Calculated properties

Task: estimate the r²SCAN+rVV10 result for SnGe3Te4 (R3m).
Answer: volume of the conventional unit cell (hexagonal axes) 691.7 Å³, number of formula units Z 3 and volume per atom 28.82 Å³

Task: estimate the r²SCAN result for NiGeTe (P21/c).
Answer: cell volume 228.7 Å³ and number of atoms in the cell 12

Q: What does PBEsol give for Au2HgSnTeSe3 (Cm)?
A: The conventional cell volume is 448.1 Å³ and the number of atoms in the cell is 16.

Q: What does r²SCAN+rVV10 give for Pd12Cu6Sb (palladium copper antimonide) (R-3)?
A: The volume of the conventional unit cell (hexagonal axes) is 798.6 Å³ and the number of formula units Z is 3.

Q: What does SevenNet-0 (machine-learned potential) give for Sc2IrAgAl4 (Amm2)?
A: The unit cell volume (Z = 2) is 282.3 Å³.

Q: What does PBE give for Cd2Zn2TeSe3 (Fmm2)?
A: The unit-cell volume is 896.9 Å³ and the number of formula units Z is 4.

Task: estimate the r²SCAN result for C14H18Br2At2N2 (P-1) (remark: doubtful).
Answer: unit cell volume 504.6 Å³ and number of atoms in the cell 38

Q: What does MACE-MPA-0 (machine-learned potential) give for Y3O4Cl (P4/mmm)?
A: The conventional cell volume (Z = 1) is 140.7 Å³.

Q: What does r²SCAN+rVV10 give for BaZn2Ge2 (barium zinc germanide) (I4/mmm)?
A: The cell volume V (10 atoms) is 212.6 Å³.

Task: estimate the r²SCAN+rVV10 result for K2PtICl3 (Amm2).
Answer: volume of the unit cell 423.2 Å³, number of atoms in the cell 14 and volume per atom 30.23 Å³

Q: What does r²SCAN give for TaNbC (P31m)?
A: The unit-cell volume is 125.2 Å³ and the number of atoms in the cell is 9.

Task: estimate the rev-vdW-DF2 result for Sn5C4Ge (R3m).
Answer: unit-cell volume (hexagonal axes) 551.6 Å³ and number of formula units Z 3

Task: estimate the PBE+D3(BJ) result for LuOBiS2 (P4/nmm).
Answer: volume of the conventional unit cell (10 atoms) 206.9 Å³

Task: estimate the r²SCAN+U result for Mn2Fe2O5F3 (Amm2).
Answer: unit cell volume (24 atoms) 253.9 Å³

Q: What does vdW-DF-cx give for Ca3Fe2Si3O12 (Ia-3d)?
A: The volume of the conventional unit cell (Z = 8) is 1757 Å³.

Q: What does PBEsol+U give for ZnCd2HgSe4 (Pmm2)?
A: The unit cell volume is 213.4 Å³, the number of formula units Z is 1 and the volume per atom is 26.67 Å³.